Simulation summary

* Si-I, P_Si-P_Si: hybrid DFT (HSE06) (2+/+) defect level above the top of the valence band 0.42 eV, (2+/+) defect level below the bottom of the conduction band 0.72 eV, (+/0) defect level above the top of the valence band 0.67 eV, (+/0) defect level below the bottom of the conduction band 0.48 eV